Simulation summary

VRhIr (space group Cmcm) was studied in r2SCAN meta-GGA, where its imaginary part of the interband dielectric function at 0.5 eV equals 98, its imaginary part of the interband dielectric function at 0.75 eV equals 88, its imaginary part of the interband dielectric function at 1 eV equals 67, its imaginary part of the interband dielectric function at 1.25 eV equals 54, its imaginary part of the interband dielectric function at 1.5 eV equals 56 and its imaginary part of the interband dielectric function at 2 eV equals 54. Within r2SCAN meta-GGA, Ba2MgAu3As4 (space group P-4m2) is found to have an imaginary part of the interband dielectric function at 3 eV of 12 and an imaginary part of the interband dielectric function at 5 eV of 7.4. Zr2Pd5Pt (space group Pbam) was studied in r2SCAN meta-GGA, where its imaginary part of the interband dielectric function at 0.5 eV equals 8.9, its imaginary part of the interband dielectric function at 0.75 eV equals 9.2, its imaginary part of the interband dielectric function at 1 eV equals 12, its imaginary part of the interband dielectric function at 1.25 eV equals 15, its imaginary part of the interband dielectric function at 1.5 eV equals 20 and its imaginary part of the interband dielectric function at 2 eV equals 44. Within r2SCAN meta-GGA, Zr3SnB (space group Cmcm) is found to have an imaginary part of the interband dielectric function at 0.5 eV of 30, an imaginary part of the interband dielectric function at 0.75 eV of 17, an imaginary part of the interband dielectric function at 1 eV of 17, an imaginary part of the interband dielectric function at 1.25 eV of 17, an imaginary part of the interband dielectric function at 1.5 eV of 17 and an imaginary part of the interband dielectric function at 2 eV of 17. Y2Ni3ZnSi4 (space group P-4m2) was studied in r2SCAN meta-GGA, where its imaginary part of the interband dielectric function at 3 eV equals 13 and its imaginary part of the interband dielectric function at 5 eV equals 9.1. Within r2SCAN meta-GGA, NbV2Ga (space group P4/mmm) is found to have an imaginary part of the interband dielectric function at 3 eV of 21 and an imaginary part of the interband dielectric function at 5 eV of 14. Within r2SCAN meta-GGA, Ti2IrPt (space group Cmmm) is found to have an imaginary part of the interband dielectric function at 0.5 eV of 39, an imaginary part of the interband dielectric function at 0.75 eV of 22, an imaginary part of the interband dielectric function at 1 eV of 25, an imaginary part of the interband dielectric function at 1.25 eV of 22, an imaginary part of the interband dielectric function at 1.5 eV of 26 and an imaginary part of the interband dielectric function at 2 eV of 26. Within r2SCAN meta-GGA, SrMg2Zn2Ge2 (space group R-3m) is found to have an imaginary part of the interband dielectric function at 3 eV of 23 and an imaginary part of the interband dielectric function at 5 eV of 4.9. Zr6Zn5In (space group Immm) was studied in r2SCAN meta-GGA, where its imaginary part of the interband dielectric function at 0.5 eV equals 34, its imaginary part of the interband dielectric function at 0.75 eV equals 32, its imaginary part of the interband dielectric function at 1 eV equals 28, its imaginary part of the interband dielectric function at 1.25 eV equals 26, its imaginary part of the interband dielectric function at 1.5 eV equals 28 and its imaginary part of the interband dielectric function at 2 eV equals 26. LaRhPdSb2 (space group P4/nmm) was studied in r2SCAN meta-GGA, where its imaginary part of the interband dielectric function at 0.5 eV equals 44, its imaginary part of the interband dielectric function at 0.75 eV equals 26, its imaginary part of the interband dielectric function at 1 eV equals 24, its imaginary part of the interband dielectric function at 1.25 eV equals 17, its imaginary part of the interband dielectric function at 1.5 eV equals 14 and its imaginary part of the interband dielectric function at 2 eV equals 9.9. Within r2SCAN meta-GGA, CaMg4Ge3 (space group P4/mmm) is found to have an imaginary part of the interband dielectric function at 3 eV of 25 and an imaginary part of the interband dielectric function at 5 eV of 7.8. La3Ir2Pd2Ge4 (space group Immm) was studied in r2SCAN meta-GGA, where its imaginary part of the interband dielectric function at 0.5 eV equals 36, its imaginary part of the interband dielectric function at 0.75 eV equals 32, its imaginary part of the interband dielectric function at 1 eV equals 32, its imaginary part of the interband dielectric function at 1.25 eV equals 17, its imaginary part of the interband dielectric function at 1.5 eV equals 16 and its imaginary part of the interband dielectric function at 2 eV equals 13. CoIr (space group C2/m) was studied in r2SCAN meta-GGA, where its imaginary part of the interband dielectric function at 0.5 eV equals 56, its imaginary part of the interband dielectric function at 0.75 eV equals 44, its imaginary part of the interband dielectric function at 1 eV equals 41, its imaginary part of the interband dielectric function at 1.25 eV equals 49, its imaginary part of the interband dielectric function at 1.5 eV equals 50 and its imaginary part of the interband dielectric function at 2 eV equals 37. Within r2SCAN meta-GGA, Sr4InGe3 (space group Pmm2) is found to have an imaginary part of the interband dielectric function at 0.5 eV of 11, an imaginary part of the interband dielectric function at 0.75 eV of 6.9, an imaginary part of the interband dielectric function at 1 eV of 8.6, an imaginary part of the interband dielectric function at 1.25 eV of 6.7, an imaginary part of the interband dielectric function at 1.5 eV of 9.2 and an imaginary part of the interband dielectric function at 2 eV of 12. Within r2SCAN meta-GGA, Nb2MoCr (space group P4/mmm) is found to have an imaginary part of the interband dielectric function at 3 eV of 24 and an imaginary part of the interband dielectric function at 5 eV of 17. Within r2SCAN meta-GGA, Ba2CaPd4Sn3 (space group P-4m2) is found to have an imaginary part of the interband dielectric function at 3 eV of 8.2 and an imaginary part of the interband dielectric function at 5 eV of 5.6. Within r2SCAN+rVV10, Y6Sb3As2Se (space group C2/m) is found to have an imaginary part of the interband dielectric function at 3 eV of 11 and an imaginary part of the interband dielectric function at 5 eV of 9.3. La2MgIn3 (space group Fmmm) was studied in r2SCAN meta-GGA, where its imaginary part of the interband dielectric function at 3 eV equals 12 and its imaginary part of the interband dielectric function at 5 eV equals 6.7. CaCo (space group R-3m) was studied in r2SCAN+rVV10, where its imaginary part of the interband dielectric function at 3 eV equals 7.6 and its imaginary part of the interband dielectric function at 5 eV equals 2.4. Y4SnGe2 (space group I-42d) was studied in r2SCAN meta-GGA, where its imaginary part of the interband dielectric function at 3 eV equals 11 and its imaginary part of the interband dielectric function at 5 eV equals 7.8. Within r2SCAN meta-GGA, Mn3Pt (space group I4/mmm) is found to have an imaginary part of the interband dielectric function at 3 eV of 16 and an imaginary part of the interband dielectric function at 5 eV of 7.8. Within r2SCAN meta-GGA, V3Cr (space group R-3m) is found to have an imaginary part of the interband dielectric function at 3 eV of 22 and an imaginary part of the interband dielectric function at 5 eV of 9.6. EuPb2Bi (space group P4/mmm) was studied in r2SCAN+rVV10, where its imaginary part of the interband dielectric function at 3 eV equals 9.0 and its imaginary part of the interband dielectric function at 5 eV equals 5.5. Within r2SCAN meta-GGA, La4GaCBi (space group Cmcm) is found to have an imaginary part of the interband dielectric function at 0.5 eV of 33, an imaginary part of the interband dielectric function at 0.75 eV of 28, an imaginary part of the interband dielectric function at 1 eV of 20, an imaginary part of the interband dielectric function at 1.25 eV of 19, an imaginary part of the interband dielectric function at 1.5 eV of 15 and an imaginary part of the interband dielectric function at 2 eV of 15. Within r2SCAN meta-GGA, In3Ga3Bi (space group R-3) is found to have an imaginary part of the interband dielectric function at 3 eV of 9.8 and an imaginary part of the interband dielectric function at 5 eV of 1.9. Within r2SCAN meta-GGA, Ca2MgPt3Si4 (space group P-4m2) is found to have an imaginary part of the interband dielectric function at 0.5 eV of 55, an imaginary part of the interband dielectric function at 0.75 eV of 37, an imaginary part of the interband dielectric function at 1 eV of 26, an imaginary part of the interband dielectric function at 1.25 eV of 19, an imaginary part of the interband dielectric function at 1.5 eV of 18 and an imaginary part of the interband dielectric function at 2 eV of 10. Within r2SCAN meta-GGA, MgRh2PtB (space group P4/mmm) is found to have an imaginary part of the interband dielectric function at 0.5 eV of 20, an imaginary part of the interband dielectric function at 0.75 eV of 18, an imaginary part of the interband dielectric function at 1 eV of 18, an imaginary part of the interband dielectric function at 1.25 eV of 23, an imaginary part of the interband dielectric function at 1.5 eV of 34 and an imaginary part of the interband dielectric function at 2 eV of 29. KNpS3 (space group Pm-3m) was studied in r2SCAN+rVV10, where its imaginary part of the interband dielectric function at 3 eV equals 6.9 and its imaginary part of the interband dielectric function at 5 eV equals 3.4. Within r2SCAN meta-GGA, AcZnAl3 (space group I4mm) is found to have an imaginary part of the interband dielectric function at 3 eV of 23 and an imaginary part of the interband dielectric function at 5 eV of 4.7. Within r2SCAN meta-GGA, Pd4Al3 (space group R-3) is found to have an imaginary part of the interband dielectric function at 3 eV of 4.9 and an imaginary part of the interband dielectric function at 5 eV of 6.2. Within r2SCAN meta-GGA, CaCr2As2 (space group I4/mmm) is found to have an imaginary part of the interband dielectric function at 0.5 eV of 26, an imaginary part of the interband dielectric function at 0.75 eV of 20, an imaginary part of the interband dielectric function at 1 eV of 14, an imaginary part of the interband dielectric function at 1.25 eV of 11, an imaginary part of the interband dielectric function at 1.5 eV of 11 and an imaginary part of the interband dielectric function at 2 eV of 9.6. Mg5Al (space group P-62m) was studied in r2SCAN meta-GGA, where its imaginary part of the interband dielectric function at 3 eV equals 3.2 and its imaginary part of the interband dielectric function at 5 eV equals 0.61.